Simulation summary

compound	symmetry	theory	result
Cd2STe	P3m1	PBEsol+D3(BJ)	volume of the unit cell 227.1 Å³; number of formula units Z 2
HfGe2TiO8	I-4	PBE	volume of the unit cell (24 atoms) 245.9 Å³
SrBi2O4	I4/mmm	r2SCAN	volume of the unit cell (Z = 2) 253.8 Å³
Ag2FeSiO4	Pc	PBE+U	volume of the unit cell 221.0 Å³; number of atoms in the cell 16
diamond cubic Si	Fd-3m	PW91	volume of the unit cell (8 atoms) 163.6 Å³; volume per atom 20.45 Å³
In2(TeO3)3	Pnma	r2SCAN	volume of the unit cell 819.3 Å³; number of formula units Z 4
Mg13Zn5Te6O36	P1	r2SCAN	volume of the unit cell 664.8 Å³; number of atoms in the cell 60; volume per atom 11.08 Å³
LiIrGa2	Fm-3m	r2SCAN+rVV10	volume of the unit cell 217.0 Å³; number of atoms in the cell 16
Fe3Te4	C2/c	r2SCAN	volume of the unit cell 660.2 Å³; number of formula units Z 4; volume per atom 23.58 Å³
TaVO5	Cmmm	r2SCAN+rVV10	volume of the unit cell (Z = 4) 476.4 Å³; volume per atom 17.01 Å³
TaGe	Fdd2	MACE-MPA-0 (machine-learned potential)	volume of the unit cell (16 atoms) 279.5 Å³
rocksalt strontium monoxide	-	r2SCAN	volume of the unit cell (Z = 4) 137.4 Å³
SrMg2P2	P-3m1	r2SCAN	volume of the unit cell 116.1 Å³; number of formula units Z 1
PdTl2F5	P4/mmm	PBEsol	volume of the unit cell (8 atoms) 150.6 Å³
Li3ScP2	P-3m1	r2SCAN	volume of the unit cell (6 atoms) 87.72 Å³; volume per atom 14.62 Å³
ScGeTe3	P-31m	HSE06+D3(BJ)	volume of the unit cell (10 atoms) 288.7 Å³